Computed values

## C24H16Cu4N30 (No. 2)
r²SCAN+rVV10 results
shear modulus μ: 5.8 GPa
Young's modulus (Y): 15.5 GPa
Poisson coefficient: 0.33
ρ: 2.05 g cm⁻³
bulk modulus under hydrostatic loading: 11.5 GPa
universal anisotropy index A^U: 3.0